Crystal	Symmetry	Method	Remark	net magnetic moment per f.u. [μB]
InNi2Pd	P4/mmm	AM05	another spin order may be lower	0.60
Mg2GeO4	Pnma	r2SCAN+rVV10	-	0.00